| Compound | Symmetry | Theory | Result |
|---|---|---|---|
| Y₂Pt₉Ga | P4/mmm, no. 123 | DFT-r2SCAN | ΔE_hull 16 meV/atom; cohesive energy (E_coh) 6.03 eV per atom; electronic density of states at the Fermi level N(EF) 0.72 per eV per atom; γ_bare 20.3 mJ/(mol K²); mass density 16.85 g/cm^3; formation energy with SOC -0.807 eV per atom |
| EuZn₁₃ | Fm3̄c, no. 226 | DFT-r2SCAN | ΔE_hull 1 meV/atom; cohesive energy (E_coh) 1.74 eV per atom; electronic density of states at the Fermi level N(EF) 0.16 per eV per atom; γ_bare 5.3 mJ/(mol K²); mass density 7.62 g/cm^3 |
| ThMn₄Al₈ | I4/mmm, no. 139 | DFT-r2SCAN | ΔE_hull 0.0 meV/atom; cohesive energy (E_coh) 4.01 eV per atom; electronic density of states at the Fermi level N(EF) 0.44 per eV per atom; γ_bare 13.5 mJ/(mol K²); mass density 5.34 g/cm^3; formation energy with SOC -0.351 eV per atom |
| Y3CTe2 | Immm | r2SCAN+rVV10 | ΔE_hull 70 meV/atom; cohesive energy (E_coh) 5.50 eV per atom; electronic density of states at the Fermi level N(EF) 0.36 per eV per atom; γ_bare 5.16 mJ/(mol K²); mass density 6.00 g/cm^3; formation energy with SOC -1.201 eV per atom |
| La3ZrN4 | Cmmm | DFT-r2SCAN | ΔE_hull 64 meV/atom; cohesive energy (E_coh) 6.16 eV per atom; electronic density of states at the Fermi level N(EF) 0.19 per eV per atom; γ_bare 3.60 mJ/(mol K²); mass density 7.08 g/cm^3 |
| Sr2AuAl6Si4 | R-3m | DFT-r2SCAN | ΔE_hull 0.0 meV/atom; cohesive energy (E_coh) 4.02 eV per atom; electronic density of states at the Fermi level N(EF) 0.13 per eV per atom; γ_bare 4.2 mJ/(mol K²); mass density 3.83 g/cm^3; formation energy with SOC -0.401 eV per atom |
| ThPaO₄ | R3̄m, no. 166 | DFT-r2SCAN | ΔE_hull 17 meV/atom; cohesive energy (E_coh) 7.94 eV per atom; electronic density of states at the Fermi level N(EF) 0.30 per eV per atom; γ_bare 4.20 mJ/(mol K²); mass density 10.3 g/cm^3; formation energy with SOC -4.000 eV per atom |
| ThPa₂Fe | Cmcm, no. 63 | DFT-r2SCAN | ΔE_hull 3 meV/atom; cohesive energy (E_coh) 5.86 eV per atom; electronic density of states at the Fermi level N(EF) 1.18 per eV per atom; γ_bare 11.12 mJ/(mol K²); mass density 13.5 g/cm^3; formation energy with SOC -0.037 eV per atom |
| Sr2Ca2Mn3FeO12 | Pm | r2SCAN+U | ΔE_hull 40 meV/atom; electronic density of states at the Fermi level N(EF) 0.06 per eV per atom; γ_bare 2.8 mJ/(mol K²); mass density 5.13 g/cm^3 |
| Mg3RuO6 | R-3 | DFT-r2SCAN | ΔE_hull 59 meV/atom; cohesive energy (E_coh) 4.96 eV per atom; electronic density of states at the Fermi level N(EF) 0.31 per eV per atom; γ_bare 7.3 mJ/(mol K²); mass density 4.20 g/cm^3 |
| GdCr₂Si₂ | I4/mmm, no. 139 | DFT-r2SCAN | ΔE_hull 0.0 meV/atom; cohesive energy (E_coh) 4.61 eV per atom; electronic density of states at the Fermi level N(EF) 0.45 per eV per atom; γ_bare 5.30 mJ/(mol K²); mass density 6.12 g/cm^3 |
| ordered Mg₂In₁.₅Ga₁.₅ | I4̄3d, no. 220 | DFT-r2SCAN | ΔE_hull 104 meV/atom; cohesive energy (E_coh) 2.30 eV per atom; electronic density of states at the Fermi level N(EF) 0.31 per eV per atom; γ_bare 3.65 mJ/(mol K²); mass density 4.94 g/cm^3 |
| TiNi9Zn2 | P4/mmm | DFT-r2SCAN | ΔE_hull 6 meV/atom; cohesive energy (E_coh) 4.36 eV per atom; electronic density of states at the Fermi level N(EF) 0.59 per eV per atom; γ_bare 16.7 mJ/(mol K²); mass density 8.78 g/cm^3 |
| HfZr₅Zn₆ | Cmmm, no. 65 | DFT-r2SCAN | ΔE_hull 6 meV/atom; cohesive energy (E_coh) 3.94 eV per atom; electronic density of states at the Fermi level N(EF) 0.16 per eV per atom; γ_bare 4.7 mJ/(mol K²); mass density 7.80 g/cm^3; formation energy with SOC -0.309 eV per atom |
| Co₃NiPt₁₂ | P4/mmm, no. 123 | DFT-r2SCAN | ΔE_hull 3 meV/atom; cohesive energy (E_coh) 5.56 eV per atom; electronic density of states at the Fermi level N(EF) 0.98 per eV per atom; γ_bare 36.8 mJ/(mol K²); mass density 18.52 g/cm^3; formation energy with SOC -0.108 eV per atom |
| Sr2CaRuO6 | Fm-3m | DFT-r2SCAN | ΔE_hull 48 meV/atom; cohesive energy (E_coh) 5.26 eV per atom; electronic density of states at the Fermi level N(EF) 0.40 per eV per atom; γ_bare 9.4 mJ/(mol K²); mass density 4.98 g/cm^3 |
| Ba₃Pt₂Sb₄ | C2/m, no. 12 | r2SCAN+rVV10 | ΔE_hull 23 meV/atom; cohesive energy (E_coh) 4.38 eV per atom; electronic density of states at the Fermi level N(EF) 0.27 per eV per atom; γ_bare 5.76 mJ/(mol K²); mass density 7.66 g/cm^3; formation energy with SOC -1.012 eV per atom |
| Y₂SbSe | Pmmn, no. 59 | r2SCAN+rVV10 | ΔE_hull 9 meV/atom; cohesive energy (E_coh) 5.27 eV per atom; electronic density of states at the Fermi level N(EF) 0.33 per eV per atom; γ_bare 3.08 mJ/(mol K²); mass density 5.91 g/cm^3; formation energy with SOC -1.727 eV per atom |
| MnTeSe₄ | C2/m, no. 12 | r2SCAN+rVV10 | ΔE_hull 50 meV/atom; cohesive energy (E_coh) 3.09 eV per atom; electronic density of states at the Fermi level N(EF) 0.24 per eV per atom; γ_bare 3.36 mJ/(mol K²); mass density 5.69 g/cm^3; formation energy with SOC -0.294 eV per atom |
| La₂IrAgIn | P2₁/m, no. 11 | DFT-r2SCAN | ΔE_hull 49 meV/atom; cohesive energy (E_coh) 4.65 eV per atom; electronic density of states at the Fermi level N(EF) 0.66 per eV per atom; γ_bare 7.80 mJ/(mol K²); mass density 8.71 g/cm^3; formation energy with SOC -0.592 eV per atom |
| Ni₂IrGa₃ | P4/mmm, no. 123 | DFT-r2SCAN | ΔE_hull 56 meV/atom; cohesive energy (E_coh) 4.54 eV per atom; electronic density of states at the Fermi level N(EF) 0.35 per eV per atom; γ_bare 4.92 mJ/(mol K²); mass density 11.41 g/cm^3; formation energy with SOC -0.371 eV per atom |
| Ca₂ZnAl₂ | C2/m, no. 12 | DFT-r2SCAN | ΔE_hull 45 meV/atom; cohesive energy (E_coh) 2.85 eV per atom; electronic density of states at the Fermi level N(EF) 0.60 per eV per atom; γ_bare 7.15 mJ/(mol K²); mass density 2.75 g/cm^3 |
| WNi2Rh6 | C2/m | DFT-r2SCAN | ΔE_hull 49 meV/atom; cohesive energy (E_coh) 5.64 eV per atom; electronic density of states at the Fermi level N(EF) 1.01 per eV per atom; γ_bare 21.51 mJ/(mol K²); mass density 12.79 g/cm^3; formation energy with SOC -0.087 eV per atom |
| Ca₂Cu₂As₃ | Cmcm, no. 63 | DFT-r2SCAN | ΔE_hull 105 meV/atom; cohesive energy (E_coh) 3.65 eV per atom; electronic density of states at the Fermi level N(EF) 0.32 per eV per atom; γ_bare 5.25 mJ/(mol K²); mass density 5.16 g/cm^3 |